Calculated properties

rVV10 gives C2H7ClN4O4Te [P-1] an electron band mass of 3.48 m_0.
DFT-r2SCAN gives CuCrSnS4 [Imma] an electron band mass of 0.61 m_0.
r2SCAN+rVV10 predicts that K2CePuS4 [P2/m] has an electron band mass of 11.00 m_0.
mTASK predicts that lithium triniobate [C2/c] has an electron band mass of 1.45 m_0.
r2SCAN+rVV10 gives AlSbSe3 [Cmc2_1] an electron band mass of 0.97 m_0.
DFT-r2SCAN predicts that Na2Rh2ZrO6 [C2/m] has an electron band mass of 2.10 m_0.
DFT-r2SCAN predicts that CaPbIn2O6 [R3] has an electron band mass of 0.26 m_0.